{"compound": "TaMo2C2", "space_group": "P2_1/c", "method": "DFT (r2SCAN)", "density [g cm⁻³]": 11.04, "energy relative to competing phases [meV per atom]": 28, "cohesive energy per atom [eV per atom]": 7.22, "DOS(E_F) [per eV per atom]": 0.44}
{"compound": "Sr2NiMoO6 (strontium nickel molybdate)", "space_group": "Fm-3m", "method": "r²SCAN+U", "density [g cm⁻³]": 5.79}
{"compound": "Ta3AgSi", "space_group": "P21/m", "method": "DFT (r2SCAN)", "density [g cm⁻³]": 13.37, "cohesive energy per atom [eV per atom]": 6.63, "DOS(E_F) [per eV per atom]": 0.358}
{"compound": "Ni4CuAgAl2", "space_group": "Cmmm", "method": "DFT (r2SCAN)", "density [g cm⁻³]": 7.947, "⟨d_NN⟩ [angstrom]": 2.500, "a [angstrom]": 5.399, "cell parameter along the b axis [angstrom]": 6.533, "lattice constant c [angstrom]": 5.452, "average bond length from Cu to its 12 closest atoms [angstrom]": 2.557}
{"compound": "a-Mo70N30", "method": "DFT (r2SCAN)", "remark": "a learned potential made the glass; some cells are partly ordered", "density [g cm⁻³]": 9.08}
{"compound": "C12H4I4Se2S4", "space_group": "P-1", "method": "r²SCAN+D3(BJ)", "density [g cm⁻³]": 3.402, "⟨d_NN⟩ [angstrom]": 1.496, "a [angstrom]": 7.426, "cell parameter along the b axis [angstrom]": 8.375, "lattice constant c [angstrom]": 8.898, "average distance from the Se site to its first coordination shell [angstrom]": 1.880}
{"compound": "amorphous 46Al2O3–54CaO (mol%)", "method": "r²SCAN+rVV10", "remark": "a learned potential made the glass", "density [g cm⁻³]": 2.968, "Young's modulus of elasticity [GPa]": 94.271, "mean number of nearest neighbours around a cation": 4.904, "bond length (mean) [angstrom]": 2.057, "formation energy per atom [eV per atom]": -3.277}
{"compound": "β-NaFeO2-type lithium indium disulfide", "method": "DFT (r2SCAN)", "density [g cm⁻³]": 3.37, "energy relative to competing phases [meV per atom]": -63, "cohesive energy per atom [eV per atom]": 3.61, "lab value": "density = 3.44 g/cm³ (single crystal, annealed, rose-coloured)"}
{"compound": "Ge3S2Se2Te2", "space_group": "P3m1", "method": "r²SCAN+rVV10", "density [g cm⁻³]": 5.501, "⟨d_NN⟩ [angstrom]": 2.576, "a [angstrom]": 3.548, "lattice constant c [angstrom]": 19.24, "average distance from the Ge site to its first coordination shell [angstrom]": 2.570}
{"compound": "Zn2SeS", "space_group": "P-4m2", "method": "DFT (r2SCAN)", "density [g cm⁻³]": 4.76, "energy relative to competing phases [meV per atom]": 10, "cohesive energy per atom [eV per atom]": 3.00}
{"compound": "Y3RuO7", "space_group": "C222_1", "method": "DFT (r2SCAN)", "density [g cm⁻³]": 5.61, "energy relative to competing phases [meV per atom]": -33, "cohesive energy per atom [eV per atom]": 6.54}
{"compound": "amorphous As18S82", "method": "r²SCAN+rVV10", "remark": "a learned potential made the glass", "density [g cm⁻³]": 2.44}
{"compound": "a-Si0.49Al0.39Sr0.12O1.467N0.145", "method": "a learned potential", "density [g cm⁻³]": 2.819, "total atomic number density [atoms/nm³]": 73.538, "mean cation co-ordination number": 4.455}
{"compound": "Zr2Re3Zn", "space_group": "P6_3/mmc", "method": "DFT (r2SCAN)", "density [g cm⁻³]": 13.12, "cohesive energy per atom [eV per atom]": 6.31, "DOS(E_F) [per eV per atom]": 0.49}
{"compound": "a-Si29Te39S32", "method": "r²SCAN+rVV10", "remark": "a learned potential made the glass", "density [g cm⁻³]": 3.466, "Young's modulus of elasticity [GPa]": 14.145, "mean number of nearest neighbours": 2.597, "bond length (mean) [angstrom]": 2.364, "formation energy per atom [eV per atom]": -0.287}
{"compound": "Ba2YUO6", "space_group": "I4/m", "method": "r²SCAN+U", "density [g cm⁻³]": 7.03}
{"compound": "erniggliite (Tl2SnAs2S6)", "method": "r²SCAN+rVV10", "density [g cm⁻³]": 5.22, "energy relative to competing phases [meV per atom]": -18, "cohesive energy per atom [eV per atom]": 3.36, "lab value": "density = 5.24 g/cm³ (erniggliite, X-ray density)"}
{"compound": "ScMg2Zn", "space_group": "I4/mmm", "method": "DFT (r2SCAN)", "density [g cm⁻³]": 3.27, "energy relative to competing phases [meV per atom]": 12, "cohesive energy per atom [eV per atom]": 2.42, "DOS(E_F) [per eV per atom]": 0.40}
{"compound": "Sr3WO6", "space_group": "R-3", "method": "DFT (r2SCAN)", "density [g cm⁻³]": 5.63, "energy relative to competing phases [meV per atom]": 22, "cohesive energy per atom [eV per atom]": 6.01}
{"compound": "CdIn4Sb4S", "space_group": "Cm", "method": "r²SCAN+rVV10", "density [g cm⁻³]": 5.54, "energy relative to competing phases [meV per atom]": 38, "cohesive energy per atom [eV per atom]": 2.88}
{"compound": "HfNiSi", "space_group": "Pnma", "method": "DFT (r2SCAN)", "density [g cm⁻³]": 10.20, "energy relative to competing phases [meV per atom]": -45, "cohesive energy per atom [eV per atom]": 6.16, "DOS(E_F) [per eV per atom]": 0.12}
{"compound": "WC (tungsten monocarbide)", "space_group": "P6_3/mmc", "method": "DFT (r2SCAN)", "density [g cm⁻³]": 15.46, "⟨d_NN⟩ [angstrom]": 2.186, "a [angstrom]": 2.990, "lattice constant c [angstrom]": 10.87, "average distance from the C site to its 6 nearest neighbors [angstrom]": 2.197, "lab value": "WC (hexagonal, P-6m2): density = 15.8 g/cm³ (X-ray density)"}
{"compound": "LiMn2Si4B24", "space_group": "P1", "method": "DFT (r2SCAN)", "density [g cm⁻³]": 2.87, "energy relative to competing phases [meV per atom]": 62, "cohesive energy per atom [eV per atom]": 5.74}
{"compound": "Ca2AsS", "space_group": "R-3m", "method": "DFT (r2SCAN)", "density [g cm⁻³]": 3.14, "cohesive energy per atom [eV per atom]": 4.21, "DOS(E_F) [per eV per atom]": 0.492}